DFT results

Within DFT (r2SCAN), rock-salt HfN (Fm3̄m) (uniaxial [110] strain of +1.6%) is found to have a frequency of the lowest Γ-point optical mode (negative values denote imaginary frequencies) of 477.8 cm-1.

Within DFT (PBEsol), TiHf₂C₃ (P3̄m1) is found to have a frequency of the lowest Γ-point optical mode (negative values denote imaginary frequencies) of 125.6 cm-1, a phonon-limited basal-plane resistivity at 300 K of 15.24 uOhm cm, a phonon contribution to the c-axis resistivity at 300 K of 13.60 uOhm cm and a 300 K electron mean free path of 20.36 nm.

ZrHfC₂ (P4/mmm) was studied in DFT (PBEsol), where its frequency of the lowest Γ-point optical mode (negative values denote imaginary frequencies) equals 185.7 cm-1, its phonon-limited basal-plane resistivity at 300 K equals 15.79 uOhm cm, its phonon contribution to the c-axis resistivity at 300 K equals 15.63 uOhm cm, its total EPC strength λ equals 0.175 and its 300 K electron mean free path equals 22.45 nm.

Within SevenNet-0 (machine-learned potential), InAuPdCu (P3m1) is found to have a frequency of the lowest Γ-point optical mode (negative values denote imaginary frequencies) of 91.77 cm-1.